At the MACE-MPA-0+D3(BJ) (machine-learned potential) level, monoclinic Ba₂Zr₃O₈ (space group No. 12) shows a softest optical mode frequency at q = 0 (negative if unstable) of 89.11 cm^-1.

At the PET-OMAD-S (machine-learned potential) level, orthorhombic ZrIrCu (space group No. 63) shows a softest optical mode frequency at q = 0 (negative if unstable) of 95.98 cm^-1.

At the GGA-PBEsol level, Ge4C (space group R3m) shows a softest optical mode frequency at q = 0 (negative if unstable) of 48.48 cm^-1.

According to PET-MAD-S 1.6 (machine-learned potential), A15 V3Ga (space group Pm-3n) (+3% biaxial strain in the (001) plane, other dimensions held) has a softest optical mode frequency at q = 0 (negative if unstable) of 92.91 cm^-1.

According to LDA, tetragonal SnTiGe₂Te₂ (space group No. 99) (+1.2% uniaxial strain parallel to [001]) has a softest optical mode frequency at q = 0 (negative if unstable) of 32.11 cm^-1.

At the rVV10 level, WSTe (space group P3m1) shows a softest optical mode frequency at q = 0 (negative if unstable) of 18.55 cm^-1.

At the PET-OMat-S (machine-learned potential) level, orthorhombic Ce₄PdPtN₄ (space group No. 65) shows a softest optical mode frequency at q = 0 (negative if unstable) of 69.66 cm^-1.

According to PET-MAD-S 1.6 (machine-learned potential), rhombohedral KPbSeI (space group No. 160) has a softest optical mode frequency at q = 0 (negative if unstable) of 48.75 cm^-1, a directionally averaged lattice thermal conductivity κL at room temperature of 1.051 W m-1 K-1, a basal-plane (⊥ c) lattice thermal conductivity at room temperature of 1.155 W m-1 K-1, a phonon thermal conductivity along the c-axis at room temperature of 0.842 W m-1 K-1 and an isotopically pure lattice thermal conductivity κ_pure at room temperature, averaged over x, y and z of 1.053 W m-1 K-1.